DFT results

211 MAX phase Ta₂AlC, at 15 GPa
functional: hybrid DFT (HSE06)
near-Fermi-level density of states (DOS, window half-width ≈ 0.2 eV): 0.253 states/eV per atom

Sc4In2AlN7 (I4mm)
functional: DFT (r2SCAN)
CBM effective mass: 0.29 m_e

Dy₅Tl₃ (P6₃/mcm)
functional: DFT (r2SCAN)
Dy 5d partial density of states at the Fermi level per eV per Dy atom: 1.07
Tl 6s partial density of states at the Fermi level per eV per Tl atom: 0.019
Tl 6p partial density of states at the Fermi level per eV per Tl atom: 0.93

In₂O₃-GeO₂-SnO₂ glass (molar ratio 46:40.9:13.1)
functional: r2SCAN+rVV10
remark: a learned potential made the glass
volumetric mass density: 6.306 g/cm³
modulus of elasticity in tension: 105.907 GPa
mean cation coordination number: 5.461
average bond length d_avg: 2.069 Å
formation energy per atom: -1.786 eV atom⁻¹

AgBi2TaO6 (P21/c)
functional: DFT (r2SCAN)
C46: 4.1 GPa

LaSc(PO₄)₂ (P-3m1)
functional: DFT (r2SCAN)
pressure derivative of the band gap: 46.9 meV/GPa
theoretical slope of E_g versus the natural logarithm of volume: -5.59 eV
theoretical volume deformation potential of the minimum direct band gap: -5.66 eV
bulk modulus −V(∂P/∂V): 119 GPa

CsSbI₆ (R-3m)
functional: PET-OMat-S (machine-learned potential)
bulk elastic modulus: 9 GPa

K₃CeSb₂O₆ (P-3m1)
functional: r2SCAN+U shifted to the HSE06 gap
refractive index at 589 nm (E ⊥ c): 1.87
refractive index along the c axis at 589 nm: 1.79

ordered In₀.₅Al₀.₅S (C2/c), on the lattice of InAlSe2
functional: hybrid DFT (HSE06)
theoretical smallest direct gap: 1.417 eV

Yb₃Co (Pnma)
functional: DFT (r2SCAN)
electronic DOS at the Fermi energy: 1.52 per eV per atom

α-GeS, at 600 K
functional: r2SCAN+rVV10
cubic anharmonic force as a percentage of the harmonic force at classical thermal displacements: 25
four-phonon percentage of the total scattering rate of heat-carrying phonons: 15
coherence contribution to lattice thermal conductivity in percent: 8

Rh₂Si (Pnma)
functional: r2SCAN+D4
ΔH_f: -0.8 eV atom⁻¹